DFT results

Crystal  Space group  Functional  Result
Ni₅Mg  Cmmm  r²SCAN+rVV10  volume of the conventional unit cell (12 atoms) 134.5 Å³
Co₆TaZrSc₄  I4/mmm  HSE06 hybrid DFT  volume of the conventional unit cell 388.9 Å³; number of formula units Z 2; volume per atom 16.20 Å³
tetragonal CsO2  I4/mmm  HSE06 hybrid DFT  volume of the conventional unit cell 146.9 Å³; number of formula units Z 2
Al₂MgCaSi₂N₆  Pc  r2SCAN meta-GGA  volume of the conventional unit cell (24 atoms) 267.4 Å³
CdPb₄Se₃Te₂  Cm  PET-OMAD-S (machine-learned potential)  volume of the conventional unit cell (Z = 2) 579.2 Å³
Hf₃GeO₈  P4̄m2  MACE-MPA-0 (machine-learned potential)  volume of the conventional unit cell 132.8 Å³; number of formula units Z 1
AuTlF₄  P3₁  r2SCAN meta-GGA  volume of the conventional unit cell (Z = 3) 334.3 Å³
Zn₃Pd  Pmmn  r2SCAN meta-GGA  volume of the conventional unit cell (Z = 2) 111.0 Å³
lead disulfide  P6₃mc  rev-vdW-DF2  volume of the conventional unit cell (6 atoms) 142.0 Å³
Ga₈Co₃Y₃  Immm  r2SCAN meta-GGA  volume of the conventional unit cell 476.8 Å³; number of atoms in the cell 28
ZrZn₄Sb₂As₂  P4/mmm  MACE-MPA-0 (machine-learned potential)  volume of the conventional unit cell 205.6 Å³; number of formula units Z 1; volume per atom 22.85 Å³
ordered Al₀.₅In₀.₅As₀.₂₅Sb₀.₇₅  C2  CAM-B3LYP+SOC  volume of the conventional unit cell (16 atoms) 481.5 Å³
In2AsSb  I-42d  MACE-MPA-0 (machine-learned potential)  volume of the conventional unit cell 525.4 Å³; number of atoms in the cell 16; volume per atom 32.84 Å³
Rb2PbMgCl6  Fm-3m  r²SCAN+rVV10  volume of the conventional unit cell 1179 Å³; number of atoms in the cell 40; volume per atom 29.47 Å³
Mo2TaVSe8  Pmm2  r²SCAN+D3(BJ)  volume of the conventional unit cell 249.2 Å³; number of atoms in the cell 12; volume per atom 20.77 Å³
ordered RhAl₀.₅In₀.₅O₄  P1̄  r2SCAN meta-GGA  volume of the conventional unit cell 127.9 Å³; number of atoms in the cell 12; volume per atom 10.66 Å³
InSbI6  R3  PBE+D3(BJ)  volume of the conventional unit cell (hexagonal axes, 24 atoms) 946.7 Å³
La₅O₂NS₄  C2/m  HSE06 hybrid DFT  volume of the conventional unit cell 1056 Å³; number of atoms in the cell 48
Al₂GaRbCl₈  R3̄  r²SCAN+rVV10  volume of the conventional unit cell (hexagonal axes) 1002 Å³; number of atoms in the cell 36
MgGa2SeS2Te  P1  r2SCAN meta-GGA  volume of the conventional unit cell (Z = 1) 179.3 Å³; volume per atom 25.61 Å³
GeTi₃O₈  C2/m  r2SCAN meta-GGA  volume of the conventional unit cell 243.3 Å³; number of formula units Z 2
SnPtLa  P6₃/mmc  r2SCAN meta-GGA  volume of the conventional unit cell 149.9 Å³; number of formula units Z 2
AgIrLa  Imma  PET-MAD-S 1.6 (machine-learned potential)  volume of the conventional unit cell 245.3 Å³; number of formula units Z 4
ordered In₀.₈₇₅Ga₀.₁₂₅Te₀.₅Se₀.₅  Pm  rev-vdW-DF2  volume of the conventional unit cell (16 atoms) 518.4 Å³